r2SCAN gives zinc hexafluorogermanate in #148 a total magnetic moment per formula unit of 0.00 μB.

r2SCAN gives GdY$_{2}$As$_{2}$ in #166 a total magnetic moment of 0.00 μB per formula unit.

HISS predicts that CaTiBr$_{5}$ in #15 (remark: another spin order may be lower) has a net moment per formula unit of 1.00 μB.

PBE predicts that BeCo in Pm-3m has a total magnetic moment of 0.35 μB per formula unit.